Computed values

formula	symmetry	system	method	remark	result
FeGa2Te4	P-42m, tetragonal	-3.6% uniaxial strain along [001], other dimensions held	HISS	not the ground state	highest spin magnetic moment among all atomic sites 3.647 μ_B; E_strained − E_unstrained 6.949 meV per atom; uniaxial stress (tension positive) -2.046 GPa
Fe5Ti3O12	P1	-	r2SCAN+U	-	V/N 10.4 Å³/atom